| compound | space group | functional | unit cell volume [Å³] | number of atoms in the cell |
|---|---|---|---|---|
| tetragonal ordered GaP₀.₅As₀.₅ | No. 123 | LDA | 69.37 | 4 |